Q: What does r2SCAN give for orthorhombic intermetallic PdPtZn (space group Cmmm, no. 65)?
A: The resistivity times mean free path along worst axis is 10.3 ×10⁻¹⁶ Ω m².

Q: What does r2SCAN give for orthorhombic intermetallic SrAu$_6$Bi$_2$ (space group Immm, no. 71)?
A: The resistivity times mean free path along worst axis is 26.7 ×10⁻¹⁶ Ω m².

Task: estimate the r2SCAN result for Ba3Zn2 (space group P4/mmm).
Answer: resistivity times mean free path along worst axis 60.7 ×10⁻¹⁶ Ω m² and spin polarisation of current -4 %

Task: estimate the r2SCAN+rVV10 result for orthorhombic samarium gallium antimonide (SmGaSb$_2$) (space group C222$_1$, no. 20).
Answer: resistivity times mean free path along worst axis 206 ×10⁻¹⁶ Ω m²